Calculated properties

YScAlN3 in P3m1 by PET-OMat-S (machine-learned potential) -> volume of the unit cell (Z = 1) 69.20 Å³
Pt3PdSi4 in Pm by SevenNet-l3i5 (machine-learned potential) -> volume of the unit cell 122.7 Å³, number of atoms in the cell 8
RbK7H2Cl2Br4 in Cm by HSE06 hybrid DFT -> volume of the unit cell 1070 Å³, number of formula units Z 2, volume per atom 33.43 Å³
RbRhO2 in R-3m by DFT (PBE) -> volume of the unit cell (hexagonal axes) 166.9 Å³, number of formula units Z 3